Computed values

At the r2SCAN+rVV10 level, CrSe3 (P21/c) shows a magnetization M of 0.0 μ_B/atom.
At the r2SCAN+U+rVV10 level, monoclinic Rb2LiVI6 (C2/m, monoclinic) shows a Neel temperature of 2.2 K, a magnetic transition temperature from mean-field theory (MFT) of 3.4 K, an asymptotic Curie temperature of 0.70 K, a total magnon bandwidth W_mag of 1.9 meV, a spin-wave velocity along the fastest direction of 0.57 km/s and a minimum spin-wave velocity of 0.10 km/s.
At the r2SCAN+U level, trigonal Ba3YFe2O8 (P-3m1, trigonal) shows a theoretical E_g (insulating spin channel) of 3.61 eV.
At the r2SCAN+rVV10 and r2SCAN level, tetragonal AuScTe2 (P-421m, tetragonal) shows a mean longitudinal optical phonon energy of 22 meV.